Calculated properties

crystal	symmetry	functional	result
tetragonal Hf-Ti-Zn-Ga compound HfTiZnGa	#119	PET-OMAD-S (machine-learned potential)	unit cell volume 130.4 Å³; number of atoms in the cell 8; volume per atom 16.30 Å³
hexagonal Ti-Be compound TiBe3	#194	DFT (r2SCAN)	unit cell volume (Z = 2) 82.72 Å³; volume per atom 10.34 Å³